First-principles data

compound & case & functional & E_ord (MLIP energies, cells relaxed with the MLIP and not DFT) [meV atom⁻¹] \\
\hline
L12 FeNi₃ & pair: Fe Ni & a learned potential, in random cells that it relaxed and DFT didn't & 46 \\